Crystal	Symmetry	System	Method	Remark	Result
SrW₂O₆	C2/m, #12	(001) slab, half a layer of Sr termination above 3 O	r²SCAN+U	-	occupied surface-state energy referenced to the valence band top 0.15 eV; scalar surface stress ½ Tr f (positive if tensile) -0.9 N/m
Cr(SeO3)F	P-1	at 600 K	r²SCAN+U	-	50% quantile of the κL-weighted phonon frequency distribution for a 100 nm grain size 80 1/cm; 90% quantile of the κL-weighted phonon frequency distribution for a 100 nm grain size 316 1/cm
Pb₃As₄O₉	R3m, #160	temperature: 300	r²SCAN	-	lattice thermal conductivity along the c axis at 300 K (BTE, r2SCAN) 1.12 W m⁻¹ K⁻¹
NiCo₂Mn₃(PO₄)₆	P1, #1	-	r²SCAN+U	-	C24 -0.5 GPa; C25 2.5 GPa; C26 -2.7 GPa; C34 -0.4 GPa; C35 -1.9 GPa; C36 2.4 GPa
Y5NiRu4	P4/mmm	-	r²SCAN	-	dNN(Y–Ru) 2.89 Å; dNN(Y–Ni) 2.93 Å
1T-HfTe₂	P3̄m1, #164	-	r²SCAN with spin–orbit coupling	The undoped crystal's own electrons and holes change the coefficient by 10 μV/K or more up to 10²⁰ per cm³ at 300 K, up to 10²⁰ at 600 K and up to 10²¹ at 900 K, and the second set's often at heavier doping and lower temperature too. Those values, of which some even have their sign reversed, hang on the overlap, and on giving electrons and holes the same relaxation time. r2SCAN can close a real gap. HSE06 gives these bands no gap	intrinsic carrier conc. (T = 300 K) 3.2e+20 per cm³; intrinsic carrier conc. (T = 600 K) 3.7e+20 per cm³; intrinsic carrier conc. (T = 900 K) 4.3e+20 per cm³
Na₂AgP	Cmcm, #63	-	Boltzmann equation in r²SCAN	-	ratio of coherence conductivity κc to total lattice thermal conductivity κL at 300 K (BTE with the r2SCAN functional) 12.54 %; κL,max/κL,min at 300 K (r2SCAN, BTE) 1.31; minimum principal component of κph(300 K) from the BTE at the r²SCAN level 1.49 W m⁻¹ K⁻¹; mean relative phonon linewidth at 300 K (BTE, r2SCAN) 4.51 %; mean κ_lat at T = 300 K obtained by solving the phonon Boltzmann equation with r2SCAN force constants 1.66 W m⁻¹ K⁻¹
mückeite (BiCuNiS₃)	-	-	r²SCAN with spin–orbit coupling	-	energy separation of the spin-split valence bands 7 meV; valence-band linear Rashba/Dresselhaus spin-splitting coefficient 0.16 eV Å; conduction-band spin splitting 43 meV
SnV4O12	P-1	-	HSE	-	theoretical bandgap energy 4.01 eV
V3Mo2	R-3m	at 12 GPa	r²SCAN	-	volume 13.4 A^3/atom
BiCoRuO₆	P312, #149	-	r²SCAN+U	-	reflection dip wavelength λ_dip 490 nm; dip reflectivity R_dip 20 %
MgIr2Si	Fm-3m	-	r²SCAN	-	volume 13.3 A^3/atom
LaMgNiZn2	Imm2	-	r²SCAN	-	principal component of the electric field gradient at the lanthanum site 4.41 ×10²¹ V/m²; η of the EFG at La 0.57; magnitude of e²qQ/h at the La site 22.0 MHz; highest ν_NQR(La) 4.55 MHz; principal component of the electric field gradient at the magnesium site -0.82 ×10²¹ V/m²; η of the EFG at Mg 0.09
Ba₂GeTe₂Se₂	P2₁/m, #11	-	r²SCAN+rVV10	-	principal component of the electric field gradient at the germanium site 1.52 ×10²¹ V/m²; η of the EFG at Ge 0.27; magnitude of e²qQ/h at the Ge site 7.19 MHz; highest ν_NQR(Ge) 1.19 MHz; principal component of the electric field gradient at the selenium site 31.8 ×10²¹ V/m²; η of the EFG at Se 0.04
Cs₂MgCl₄	I4/mmm, #139	-	GGA-PBEsol	-	lowest optical phonon frequency at Γ (imaginary shown as negative) 46.85 1/cm; lattice thermal conductivity at 300 K, averaged over x, y and z 0.971 W m⁻¹ K⁻¹; lattice contribution to the thermal conductivity normal to the c axis at 300 K 1.133 W m⁻¹ K⁻¹; c-axis lattice thermal conductivity at 300 K 0.646 W m⁻¹ K⁻¹; average lattice thermal conductivity of the isotopically pure crystal at 300 K 0.979 W m⁻¹ K⁻¹
In2Al	P4/nmm	-	r²SCAN	-	heat of formation 0.02 eV/atom
Nb3WS6	R3	-	r²SCAN	-	mass per unit volume 6.121 g/cc; average nearest-neighbour interatomic distance 2.441 Å; unit-cell parameter a 5.803 Å; cell parameter along the c axis 18.28 Å; average S-site bond length (4 nearest neighbors) 2.471 Å
Ti3NbFe2	P4/mmm	-	r²SCAN	-	magnetic moment 0.06 Bohr magnetons per atom
ScCoAl	P6̄2m, #189	-	r²SCAN	-	avg. Bader charge (Sc) 1.48 e; avg. Bader charge (Co) -2.45 e; avg. Bader charge (Al) 0.96 e
FePd2Cu	P4/mmm	+1.5% uniaxial strain along [001], other dimensions held	GGA-PBEsol	-	electronic density of states near the Fermi level (within about 0.2 eV) 0.679 states/eV per atom; average Fermi velocity 4.483 10⁵ m/s; spin polarization P close to the Fermi level -49.47 %; maximum local spin moment 3.022 μB; E_strained − E_unstrained 2.048 meV atom⁻¹; applied uniaxial stress (σ > 0 for tension) 3.360 GPa
CaAu3Sn2	C2/m	(001) surface	r²SCAN	-	WF 4.39 eV
NaIn7V7O28(ClO4)	P1	-	r²SCANh	-	magnetic moment 0.00 Bohr magnetons per atom
Ba2VO(PO4)2	C2/c	-	r²SCAN+U	without LO-TO splitting	highest Γ-point phonon frequency 1111 1/cm
TaZrS₃Te	P3m1, #156	-	r²SCAN+D3(BJ)	-	electronic density of states near the Fermi level (within about 0.2 eV) 0.539 states/eV per atom; VRH shear modulus G 23.60 GPa; Young's modulus (Voigt–Reuss–Hill average) 60.38 GPa; C11 153.3 GPa; C12 52.08 GPa; C13 9.21 GPa